When orthorhombic La2Ru5Si4 (lanthanum ruthenium silicide) (Fmmm) is calculated with DFT-r2SCAN, the resistivity × MFP, worst axis is 55.0 ×10⁻¹⁶ Ω m².

We ran r²SCAN+D3(BJ) on triclinic Hg3GeS4 (P1) and found that its lowest zone-center optical phonon frequency (negative if imaginary) is 29.85 cm-1, its orientationally averaged electronic relative permittivity ε_r,∞ is 8.627 and its polarization-averaged long-wavelength refractive index is 2.937.

We ran DFT-PBEsol on orthorhombic Sc2Co2MnRuGe4 (C222) (remark: not the ground state) and found that its longitudinal sound velocity v_l (polycrystalline) is 5.419 km/s, its polycrystalline transverse sound velocity is 2.627 km/s and its Debye temperature derived from elastic moduli is 355.1 K.

When cubic intermetallic Be4IrAl (F-43m) is calculated with PET-OMat-S (machine-learned potential), the volume is 10 Å³/atom.

We ran DFT-r2SCAN on Mn4AlSiC2 (P-6m2) and found that its volume is 11 Å³/atom.

When C12H8Cl2N4Ni (Fdd2) is calculated with r²SCAN+rVV10, the principal EFG component V_zz at the Ni site is -6.54 ×10²¹ V/m², the η_Q(Ni) is 0.00, the magnitude of e²qQ/h at the Ni site is 25.6 MHz, the maximum nickel nuclear quadrupole resonance (NQR) frequency is 12.8 MHz, the principal EFG component V_zz at the Cl site is -8.62 ×10²¹ V/m² and the η_Q(Cl) is 0.40.

When LiCd4F10 (C2/m) is calculated with DFT-r2SCAN, the effective density of states in the valence band at 300 K is 9.9e+20 cm^-3, the ΔE to next VB (same spin) is 0.00 eV and the magnitude of the VBM offset between spin channels is 0.02 eV.

We ran DFT-r2SCAN on tetragonal PtSeCl (P42/mmc) and found that its N_5d(E_F) of Pt in states/(eV·Pt atom) is 0.23, its N_4p(E_F) of Se in states/(eV·Se atom) is 0.26 and its N_3p(E_F) of Cl in states/(eV·Cl atom) is 0.051.

We ran Boltzmann equation in r²SCAN+rVV10 on trigonal intermetallic BaSn2 (P-3m1) (temperature: 300) and found that its mean relative spectral width of the phonon modes at 300 K from Boltzmann transport theory at the r²SCAN level is 1.11 % and its fraction of the phonon thermal conductivity carried by interband tunneling at 300 K (r2SCAN BTE) is 1.79 %.

When tetragonal ScZr4N5 (scandium zirconium nitride) (I4/m) is calculated with DFT-r2SCAN (remark: metallic, and in good metals electrons carry most of the heat), the electronic contribution to the thermal conductivity (WF law, PBEsol, 300 K) is 59 W/mK, the ratio of bulk modulus to shear modulus is 1.53, the longitudinal sound velocity is 8.45 km/s, the v_t is 4.99 km/s, the mean sound speed is 5.53 km/s, the θ_D is 721 K and the κ_min is 2.0 W/mK.

We ran DFT-r2SCAN on Nb2GaC MAX phase and found that its vibrational Helmholtz free energy at 50 K is 53 meV per atom, its vibrational Helmholtz free energy at 100 K is 51 meV per atom, its vibrational Helmholtz free energy at 200 K is 39 meV per atom, its vibrational Helmholtz free energy at 298 K is 18 meV per atom, its vibrational Helmholtz free energy at 600 K is -86 meV per atom and its vibrational Helmholtz free energy at 1000 K is -280 meV per atom.

When orthorhombic CaPa2MoO8 (calcium protactinium molybdenum oxide) (Cmmm) is calculated with DFT-r2SCAN, the effective density of states in the valence band at 300 K is 1.3e+20 cm^-3, the ΔE to next VB (same spin) is 0.07 eV and the magnitude of the VBM offset between spin channels is 2.33 eV.

We ran r²SCAN shifted to the HSE06 gap on tetragonal MgAs4 (magnesium arsenide) (P41212) and found that its computed absorption onset relative to the band gap is 0.16 eV, its E_onset (direct absorption, α = 10/μm) is 2.09 eV, its direct absorption coefficient at 589 nm is 10 per μm and its ideal solar cell efficiency η (thickness L = 0.5 μm, direct absorption) is 28.1 %.

We ran DFT-r2SCAN on tetragonal intermetallic MoCo3Ga2 (P4/mmm) and found that its N_4d(E_F) of Mo in states/(eV·Mo atom) is 0.64, its N_3d(E_F) of Co in states/(eV·Co atom) is 0.49, its N_4s(E_F) of Ga in states/(eV·Ga atom) is 0.012 and its N_4p(E_F) of Ga in states/(eV·Ga atom) is 0.096.

When tetragonal Sr3SnSe4 (strontium tin selenide) (P4/mmm) is calculated with r²SCAN+rVV10 shifted to the HSE06 gap, the long-wavelength index of refraction is 2.92, the high-frequency dielectric constant is 8.51, the n at 589 nm is 3.44, the long-wavelength birefringence is 0.541, the refractive-index anisotropy at 589 nm is 0.992 and the E_onset (direct absorption, α = 1/μm) is 1.02 eV.

We ran r²SCAN+rVV10 on monoclinic K2LiCu2Cl6 (potassium lithium copper chloride) (C2/m) and found that its magnetization is 0.044 T and its spin polarization at E_F is -100 %.